diffusion Monte Carlo on cohesion (with LDA's fixed nodes, against r²SCAN) run on NaCaMgAlSi4O12 (space group C2) finished: cohesive energy correction ΔE_coh from diffusion quantum Monte Carlo = 0.01 eV/atom
diffusion Monte Carlo on cohesion (with LDA's fixed nodes, against r²SCAN) run on Li2 O3 Si1 (space group Cmc21) finished: cohesive energy correction ΔE_coh from diffusion quantum Monte Carlo = 0.01 eV/atom
diffusion Monte Carlo on cohesion (with LDA's fixed nodes, against r²SCAN) run on Al(AsF6)F2 (space group C2/m) finished: cohesive energy correction ΔE_coh from diffusion quantum Monte Carlo = -0.02 eV/atom
diffusion Monte Carlo on cohesion (with LDA's fixed nodes, against r²SCAN) run on B1 Rb1 S3 (space group P21/c) finished: cohesive energy correction ΔE_coh from diffusion quantum Monte Carlo = -0.01 eV/atom